Calculated properties

We ran DFT-r2SCAN on Sc₂N [R3̄m] and found that its E above hull is 49 meV/atom, its atomization energy per atom is 5.70 eV atom⁻¹ and its mass per unit volume is 3.60 g/cm³.
When cubic Na3SbSe4 [I-43m] is calculated with r2SCAN and r2SCAN+rVV10 (remark: signs depend on the cell's orientation), the electro-optical coefficient r41 is -5.29 pm/V.